DFT results

ScInTe3 (Cmc21, #36) | r²SCAN+rVV10 | minimum In–Te interatomic distance: 2.74 angstrom | minimum Sc–Te interatomic distance: 2.90 angstrom
Sc5Al2Bi (I4/mcm) | r2SCAN | G: 44.3 GPa | Young modulus: 109 GPa | Poisson's ratio ν: 0.24 | density ρ: 4.52 g/cm³ | bulk modulus −V(∂P/∂V): 68.9 GPa | A^U: 1.2
La2PdPt4Ge3 (P-4m2, #115) | r2SCAN | (ρλ)_max (worst transport axis): 37.4 ×10⁻¹⁶ Ω m²
K3PdO2 (Pnma, #62) | r2SCAN | formation energy per atom: -1.04 eV per atom
NiB4 (R-3m, #166) | PBEsol | elastic stiffness coefficient c33: 584.9 GPa | elastic stiffness coefficient c44: 214.2 GPa | unscreened plasma energy averaged over polarisation directions: 5.724 eV | intraband plasma energy for polarisation parallel to the basal plane: 5.126 eV | intraband plasma energy for polarisation parallel to the c axis: 6.763 eV | direction-averaged ρλ: 10.95 10⁻¹⁶ Ω m²
Hf2N2Te (P42/nmc), elements: metals | r2SCAN | lowest energy change on exchanging the positions of two dissimilar atoms: 10.69 eV
HfN(100) contact to MoS2 monolayer | r²SCAN+rVV10 | energy per unit area to separate the interface into unrelaxed slabs: 1.505 J m⁻² | vertical separation d_z at the interface: 2.77 angstrom | WF of the contact: 2.245 eV | sheet-induced vacuum level shift: 2.328 eV
YbFe4Al8 (I4/mmm, #139) | r2SCAN | unscreened plasma frequency: 3.65 eV | Fermi-surface rms average of v_F: 3.82 ×10⁵ m/s | interconnect figure of merit ρλ: 16.3 ×10⁻¹⁶ Ω m² | minimum plasma energy ħω_p: 2.91 eV | largest intraband plasma frequency: 3.97 eV | best-axis ρλ: 13.9 ×10⁻¹⁶ Ω m²